formula & symmetry & theory & result \\
\hline
rock-salt YP & - & PBEsol & cell volume V 175.8 Å³; number of formula units Z 4 \\
half-Heusler LaPdBi & - & PET-OMAD-S (machine-learned potential) & unit cell volume (12 atoms) 323.2 Å³; volume per atom 26.94 Å³ \\
LaAlGe & P6/mmm, no. 191 & MACE-MPA-0 (machine-learned potential) & unit-cell volume (Z = 2) 147.9 Å³ \\
BaCaTe₂ & R-3m, no. 166 & r2SCAN+rVV10 & unit cell volume (hexagonal axes) 447.5 Å³; number of formula units Z 3 \\
K2SnSeTe & P21/m & LDA & volume of the conventional unit cell 362.2 Å³; number of atoms in the cell 10; volume per atom 36.22 Å³ \\
Mg₂LaAg & F-43m, no. 216 & vdW-DF-C09 & conventional cell volume 376.7 Å³; number of formula units Z 4 \\
MoSn₂ & Fddd, no. 70 & r2SCAN+rVV10 & cell volume 990.5 Å³; number of formula units Z 16; volume per atom 20.64 Å³ \\
MnCo₅N₂ & Cmmm, no. 65 & r²SCAN & unit cell volume (16 atoms) 161.4 Å³ \\
Sr₂Ca₂Zn & I4/mmm, no. 139 & r²SCAN & volume of the conventional unit cell 398.4 Å³; number of formula units Z 2 \\
PdCoOSe & R3m, no. 160 & PBE & cell volume V (hexagonal axes) 173.8 Å³; number of atoms in the cell 12 \\
SrSn3O4 & Cm & rev-vdW-DF2 & conventional cell volume (16 atoms) 285.5 Å³ \\
chalcopyrite MgSiAs₂ & - & HSEsol & unit-cell volume 367.4 Å³; number of formula units Z 4 \\
ZnSnN₂ & R-3m, no. 166 & PBEsol & unit cell volume (hexagonal axes) 134.0 Å³; number of formula units Z 3 \\
HfTaTe₄ & P2/m, no. 10 & rev-vdW-DF2 & unit cell volume (Z = 1) 168.4 Å³; volume per atom 28.06 Å³ \\
Ba₂PtSe & R-3m, no. 166 & PET-MAD-S 1.6+D3(BJ) (machine-learned potential) & unit-cell volume (hexagonal axes, Z = 3) 406.6 Å³ \\
As₃O₄I & P4/mmm, no. 123 & MACE-MPA-0 (machine-learned potential) & unit cell volume 118.5 Å³; number of atoms in the cell 8 \\
SnGeSi₂As₄ & C2/m, no. 12 & r2SCAN+rVV10 & cell volume V 785.6 Å³; number of formula units Z 4 \\
VPtS₂Te₂ & P2/m, no. 10 & rev-vdW-DF2 & volume of the unit cell (Z = 1) 133.8 Å³; volume per atom 22.31 Å³ \\
CuCdAlTe₃ & Cm, no. 8 & r²SCAN & unit cell volume 357.7 Å³; number of atoms in the cell 12 \\
Al4GeSb2Se & I-42m & LDA & unit cell volume 411.8 Å³; number of atoms in the cell 16 \\
Ti₄RuGe & I422, no. 97 & r²SCAN & cell volume V (12 atoms) 194.2 Å³ \\
Cs₃RbBr₄ & Cmmm, no. 65 & r2SCAN+rVV10 & unit cell volume 725.9 Å³; number of formula units Z 2 \\
Cu₃BiSe₄ & I-42m, no. 121 & SevenNet-0 (machine-learned potential) & cell volume (16 atoms) 386.3 Å³ \\
Pb₅Zr₂Ti₃O₁₅ & Pmm2, no. 25 & r2SCAN+U & cell volume V (25 atoms) 343.0 Å³; volume per atom 13.72 Å³ \\